At the GGA-PBEsol level, CaInCuS3 (space group Cmcm) shows a unit cell volume of 458.2 Å³ and a number of atoms in the cell of 24.
According to r²SCAN, Ba8Sr7RuO2(O2)15 (space group P1, #1) has a unit cell volume of 757.9 Å³ and a number of atoms in the cell of 48.
According to r2SCAN+rVV10, C10H8N2O4 (space group C2/c) has a unit cell volume of 867.8 Å³ and a number of formula units Z of 4.
According to r²SCAN, MgLaCu2Ga2 (space group P-3m1, #164) has a unit cell volume of 113.0 Å³ and a number of formula units Z of 1.
At the PET-OMat-S (machine-learned potential) level, NbHfCN (space group R3m, #160) shows a unit cell volume (hexagonal axes) of 139.9 Å³ and a number of formula units Z of 3.
At the r²SCAN level, Ag15Hg2Al15O32 (space group R-3m, #166) shows a unit cell volume (hexagonal axes) of 2170 Å³, a number of atoms in the cell of 192 and a volume per atom of 11.30 Å³.
According to MACE-MPA-0 (machine-learned potential), marcasite-type RuN2 has a unit cell volume of 56.35 Å³, a number of formula units Z of 2 and a volume per atom of 9.392 Å³.
According to r²SCAN, skutterudite RhAs3 has a unit cell volume of 615.0 Å³ and a number of formula units Z of 8.
At the r²SCAN level, Eu2Si (space group Pnma, #62) shows a unit cell volume (Z = 4) of 350.4 Å³ and a volume per atom of 29.20 Å³.
At the MACE-MPA-0 (machine-learned potential) level, GaAlP2 (space group P-4m2, #115) shows a unit cell volume of 83.28 Å³, a number of formula units Z of 1 and a volume per atom of 20.82 Å³.
At the r2SCAN+rVV10 level, Rb2Cd2SbP (space group P-6m2, #187) shows a unit cell volume of 198.5 Å³ and a number of formula units Z of 1.
According to PET-OMat-S (machine-learned potential), Ti2Fe2Rh2InAl (space group P-4m2, #115) has a unit cell volume of 112.7 Å³, a number of atoms in the cell of 8 and a volume per atom of 14.09 Å³.
At the r²SCAN level, Ti2Ta3B6 (space group Cmmm, #65) shows a unit cell volume (Z = 2) of 227.5 Å³ and a volume per atom of 10.34 Å³.
According to HSE06+D3, TiZr2S5Se (space group Cm) has a unit cell volume (18 atoms) of 404.3 Å³.
At the optPBE-vdW level, Pt5SnSb (space group P4/mmm) shows a unit cell volume of 128.5 Å³, a number of atoms in the cell of 7 and a volume per atom of 18.36 Å³.
At the GGA-PBE level, Cs2TlMnF6 (space group Fm-3m, #225) shows a unit cell volume (40 atoms) of 822.0 Å³ and a volume per atom of 20.55 Å³.